{"compound": "Rb2HgZnF6", "space_group": "Fm-3m", "method": "r²SCAN", "electron effective mass m* [m_e]": 0.47}
{"compound": "SnBrI3", "space_group": "P2_1, monoclinic", "method": "EV93", "remark": "doubtful", "electron effective mass m* [m_e]": 1.30}
{"compound": "Cd2BaF6", "space_group": "Immm, orthorhombic", "method": "OFR2", "electron effective mass m* [m_e]": 0.45}
{"compound": "TaLaO4", "space_group": "C2/c, monoclinic", "method": "r²SCAN", "electron effective mass m* [m_e]": 1.60}
{"compound": "Pu3DyNa4S8", "space_group": "R-3m, rhombohedral", "method": "r²SCAN", "electron effective mass m* [m_e]": 8.30}
{"compound": "GeSe", "space_group": "I4/m, tetragonal", "method": "r2SCAN+rVV10", "electron effective mass m* [m_e]": 0.34}
{"compound": "PtSrCl6", "space_group": "R-3m, rhombohedral", "method": "rVV10", "remark": "doubtful", "electron effective mass m* [m_e]": 0.42}
{"compound": "Tl2NiC4N4", "space_group": "P2_1/c, monoclinic", "method": "r²SCAN", "electron effective mass m* [m_e]": 0.87}